Crystal; Space group; Functional; Result
HfTa2W3C6; P4/mmm; HISS; unit cell volume (Z = 1) 127.9 Å³
Cs2HfPCl; P-6m2; PBEsol; unit cell volume (Z = 1) 192.1 Å³
TiTa2C2; Immm; r2SCAN+D3(BJ); unit cell volume (Z = 2) 125.6 Å³
Zn5STe4; R3m; PET-MAD-S 1.6 (machine-learned potential); "unit cell volume (hexagonal axes) 800.8 Å³; number of formula units Z 3"
RbGaPH; P3m1; PBEsol; "unit cell volume 83.26 Å³; number of atoms in the cell 4"
WFeRh2; P4/mmm; r2SCAN; "unit cell volume 54.88 Å³; number of formula units Z 1"
Li3Cu2; Fmmm; HSEsol; "unit cell volume 296.1 Å³; number of atoms in the cell 20"
Ru4Cu3Al3; Cm; r2SCAN; "unit cell volume 261.6 Å³; number of atoms in the cell 20"
ZnP2O6; Cc; PBEsol; "unit cell volume 967.7 Å³; number of atoms in the cell 72; volume per atom 13.44 Å³"
Sr4OF6; P42/nmc; r2SCAN; "unit cell volume 386.1 Å³; number of formula units Z 2; volume per atom 17.55 Å³"
PdIn2; Fm-3m; HSE06; unit cell volume (12 atoms) 262.4 Å³
Ti2CoAl; Fm-3m; PBE; "unit cell volume (16 atoms) 238.6 Å³; volume per atom 14.91 Å³"